Computed values

Conduction-band electrons in tetragonal TlSe in I4/mcm, No. 140 was studied in r2SCAN + SOC (remark: The undoped crystal's own electrons and holes change the coefficient by 10 μV/K or more up to 10¹⁸ per cm³ at 300 K, up to 10¹⁹ at 600 K and up to 10²⁰ at 900 K, and the second set's often at heavier doping and lower temperature too. Those values hang on the gap, and on giving electrons and holes the same relaxation time. r2SCAN usually makes a gap too narrow. HSE06 gives these bands a gap of 0.44 eV), where its peak thermoelectric power factor per relaxation time at 300 K for a thermopower magnitude of 100 μV/K or more equals 8.0 ×10¹⁰ W/(m K² s) and its peak thermoelectric power factor per relaxation time at 600 K for a thermopower magnitude of 100 μV/K or more equals 26 ×10¹⁰ W/(m K² s).
Within r2SCAN + SOC, holes in Bi2O2(SO4) in C2/c is found to have a maximum power factor per unit relaxation time (PF/τ) at 300 K of 9.2 ×10¹⁰ W/(m K² s), a maximum power factor per unit relaxation time (PF/τ) at 600 K of 18 ×10¹⁰ W/(m K² s) and a maximum power factor per unit relaxation time (PF/τ) at 900 K of 24 ×10¹⁰ W/(m K² s).
Within r2SCAN + SOC, conduction-band electrons in Nd$_2$Zn$_6$Ge$_3$ in P-62m, No. 189 (remark: The undoped crystal's own electrons and holes change the coefficient by 10 μV/K or more up to 10²¹ per cm³ at 300 K, up to 10²¹ at 600 K and up to 10²¹ at 900 K, and the second set's often at heavier doping and lower temperature too. Those values hang on the overlap, and on giving electrons and holes the same relaxation time. r2SCAN can close a real gap) is found to have a maximum power factor per unit relaxation time (PF/τ) at 300 K of 2.6 ×10¹⁰ W/(m K² s), a maximum power factor per unit relaxation time (PF/τ) at 600 K of 6.0 ×10¹⁰ W/(m K² s) and a maximum power factor per unit relaxation time (PF/τ) at 900 K of 6.9 ×10¹⁰ W/(m K² s).
Within HSE06 + SOC, electrons in GaTiSbO6 in P42nm is found to have a maximum power factor per unit relaxation time (PF/τ) at 600 K of 16 ×10¹⁰ W/(m K² s) and a maximum power factor per unit relaxation time (PF/τ) at 900 K of 28 ×10¹⁰ W/(m K² s).
Within r2SCAN + SOC, hole transport in SrNb$_2$O$_6$ in Pbam, No. 55 is found to have a maximum power factor per unit relaxation time (PF/τ) at 300 K of 15 ×10¹⁰ W/(m K² s), a maximum power factor per unit relaxation time (PF/τ) at 600 K of 32 ×10¹⁰ W/(m K² s) and a maximum power factor per unit relaxation time (PF/τ) at 900 K of 44 ×10¹⁰ W/(m K² s).
Hole transport in ordered CdTe$_{0.75}$Se$_{0.25}$ in R3m, No. 160 was studied in HSE06 + SOC, where its maximum power factor per unit relaxation time (PF/τ) at 300 K equals 3.2 ×10¹⁰ W/(m K² s), its maximum power factor per unit relaxation time (PF/τ) at 600 K equals 11 ×10¹⁰ W/(m K² s) and its maximum power factor per unit relaxation time (PF/τ) at 900 K equals 22 ×10¹⁰ W/(m K² s).
Within r2SCAN + SOC, holes in Ba2Pd(PO4)2 in C2/m (remark: The holes are so heavy that they may hop rather than move in bands, which the calculation assumes) is found to have a maximum power factor per unit relaxation time (PF/τ) at 300 K of 13 ×10¹⁰ W/(m K² s), a maximum power factor per unit relaxation time (PF/τ) at 600 K of 16 ×10¹⁰ W/(m K² s) and a maximum power factor per unit relaxation time (PF/τ) at 900 K of 16 ×10¹⁰ W/(m K² s).
Within HSE06 + SOC, conduction-band electrons in BaIn$_2$P$_2$ in P2$_1$/m, No. 11 is found to have a maximum power factor per unit relaxation time (PF/τ) at 300 K of 4.5 ×10¹⁰ W/(m K² s), a maximum power factor per unit relaxation time (PF/τ) at 600 K of 10 ×10¹⁰ W/(m K² s) and a maximum power factor per unit relaxation time (PF/τ) at 900 K of 16 ×10¹⁰ W/(m K² s).
Conduction-band electrons in CsIO$_3$ in R3m, No. 160 was studied in HSE06 + SOC, where its maximum power factor per unit relaxation time (PF/τ) at 300 K equals 3.5 ×10¹⁰ W/(m K² s), its maximum power factor per unit relaxation time (PF/τ) at 600 K equals 13 ×10¹⁰ W/(m K² s) and its maximum power factor per unit relaxation time (PF/τ) at 900 K equals 28 ×10¹⁰ W/(m K² s).
Conduction-band electrons in skutterudite CoP$_3$ was studied in HSE06 + SOC, where its peak thermoelectric power factor per relaxation time at 300 K for a thermopower magnitude of 100 μV/K or more equals 8.9 ×10¹⁰ W/(m K² s).
Hole transport in NaTaN$_2$ in R-3m, No. 166 was studied in r2SCAN + SOC, where its maximum power factor per unit relaxation time (PF/τ) at 300 K equals 20 ×10¹⁰ W/(m K² s), its maximum power factor per unit relaxation time (PF/τ) at 600 K equals 59 ×10¹⁰ W/(m K² s) and its maximum power factor per unit relaxation time (PF/τ) at 900 K equals 99 ×10¹⁰ W/(m K² s).
Within HSE06 + SOC, hole transport in SiAsSe in Pnna, No. 52 is found to have a maximum power factor per unit relaxation time (PF/τ) at 300 K of 14 ×10¹⁰ W/(m K² s), a maximum power factor per unit relaxation time (PF/τ) at 600 K of 20 ×10¹⁰ W/(m K² s) and a maximum power factor per unit relaxation time (PF/τ) at 900 K of 22 ×10¹⁰ W/(m K² s).